Within Stillinger-Weber (force field), trigonal Hg$_{2}$Cd$_{4}$S$_{3}$Se$_{3}$ (space group No. 156) is found to have a unit cell volume of 315.9 Å³ and a number of formula units Z of 1.